Calculations on Pd2PtZn3 (space group P4/mmm, No. 123) with r2SCAN yield a resistivity times mean free path along worst axis of 14.3 ×10⁻¹⁶ Ω m². Calculations on Sc4Co3Cu (space group P4/mmm, No. 123) with r2SCAN yield a resistivity times mean free path along worst axis of 18.6 ×10⁻¹⁶ Ω m² and a spin polarisation of current of 61 %. With r²SCAN+rVV10, we obtain for Y3ScSb2 (space group Ibam) a resistivity times mean free path along worst axis of 75.5 ×10⁻¹⁶ Ω m² and a spin polarisation of current of 8 %. Calculations on ScFe3B2 (space group P6/mmm) with r2SCAN yield a resistivity times mean free path along worst axis of 26.0 ×10⁻¹⁶ Ω m² and a spin polarisation of current of 33 %. With r2SCAN, we obtain for Zr4AsN2S (space group P-6m2) a resistivity times mean free path along worst axis of 25.5 ×10⁻¹⁶ Ω m². With r2SCAN, we obtain for La2TiAu3Ge4 (space group P-4m2) a resistivity times mean free path along worst axis of 133 ×10⁻¹⁶ Ω m² and a spin polarisation of current of -3 %. Calculations on LaRu2B2 (space group I4/mmm, No. 139) with r2SCAN yield a resistivity times mean free path along worst axis of 41.5 ×10⁻¹⁶ Ω m². Calculations on TiAg3 (space group P4/nmm) with r2SCAN yield a resistivity times mean free path along worst axis of 16.8 ×10⁻¹⁶ Ω m². Calculations on Sc3Pd2Si3 (space group Cmcm, No. 63) with r2SCAN yield a resistivity times mean free path along worst axis of 69.9 ×10⁻¹⁶ Ω m². Calculations on Hf3Pt4 (space group R-3, No. 148) with r2SCAN yield a resistivity times mean free path along worst axis of 27.2 ×10⁻¹⁶ Ω m². With r2SCAN, we obtain for Sr2Zn3Ge (space group Pmm2, No. 25) a resistivity times mean free path along worst axis of 20.4 ×10⁻¹⁶ Ω m². Calculations on TiGa3 (space group I4/mmm, No. 139) with r2SCAN yield a resistivity times mean free path along worst axis of 31.8 ×10⁻¹⁶ Ω m². With r2SCAN, we obtain for DyNiGa4 (space group Cmcm) a resistivity times mean free path along worst axis of 25.6 ×10⁻¹⁶ Ω m². Calculations on Sr2CaPd8Pt (space group R-3m, No. 166) with r2SCAN yield a resistivity times mean free path along worst axis of 35.9 ×10⁻¹⁶ Ω m². With r2SCAN, we obtain for Pd5CuAu6 (space group Cmmm, No. 65) a resistivity times mean free path along worst axis of 15.1 ×10⁻¹⁶ Ω m². With r2SCAN, we obtain for Ti2CS (space group P63/mmc) a resistivity times mean free path along worst axis of 36.4 ×10⁻¹⁶ Ω m².